According to r2SCAN, Rb$_3$KO$_2$ (P2$_1$/m, monoclinic) has a volume of the unit cell of 279.6 Å³ and a number of formula units Z of 2.

At the r2SCAN level, YNi2In (P63/mmc) shows a volume of the unit cell (Z = 2) of 140.9 Å³.

According to optB88-vdW, Pb$_4$GeTe$_5$ (I4/mmm, tetragonal) has a volume of the unit cell of 701.7 Å³ and a number of atoms in the cell of 20.

At the GFN1-xTB (tight binding) level, In$_3$Ga$_2$AlAs$_6$ (P3m1, trigonal) shows a volume of the unit cell of 300.1 Å³ and a number of formula units Z of 1.

According to r2SCAN, AuAc$_3$O$_6$ (P2/m, monoclinic) has a volume of the unit cell (10 atoms) of 170.1 Å³.

According to r2SCAN+D4, rhombohedral MoSe$_2$ has a volume of the unit cell (hexagonal axes) of 189.0 Å³ and a number of formula units Z of 3.

According to PET-OMat-S (machine-learned potential), InGa$_3$As$_2$Sb$_2$ (Amm2, orthorhombic) has a volume of the unit cell of 454.3 Å³ and a number of formula units Z of 2.

According to TPSS, RbLiWO$_4$ (P6$_3$, hexagonal) has a volume of the unit cell (Z = 2) of 267.9 Å³.

According to r2SCAN, Ti$_5$Re$_4$Cu (P4/mmm, tetragonal) has a volume of the unit cell (10 atoms) of 149.0 Å³.

At the HSE06 level, MgMo2O7 (C2) shows a volume of the unit cell (20 atoms) of 533.8 Å³ and a volume per atom of 26.69 Å³.

At the r2SCAN level, In$_8$AlGaP$_6$Sb$_4$ (C2, monoclinic) shows a volume of the unit cell (40 atoms) of 1123 Å³.

At the MACE-MPA-0 (machine-learned potential) level, Fe$_2$AlGa$_3$O$_8$ (R$\bar{3}$m, rhombohedral) (remark: not the ground state) shows a volume of the unit cell (hexagonal axes) of 456.2 Å³ and a number of formula units Z of 3.

At the r2SCAN level, Ir4SbAs3Te4 (Cm) shows a volume of the unit cell (Z = 2) of 511.6 Å³.

At the LDA level, 2H delafossite AgAlO$_2$ shows a volume of the unit cell of 85.33 Å³ and a number of formula units Z of 2.

According to HSE06, RbMgAgTe$_2$ (I$\bar{4}$m2, tetragonal) has a volume of the unit cell of 326.0 Å³, a number of formula units Z of 2 and a volume per atom of 32.60 Å³.

At the r2SCAN level, BaZn$_5$ (Cmcm, orthorhombic) shows a volume of the unit cell (Z = 4) of 471.1 Å³.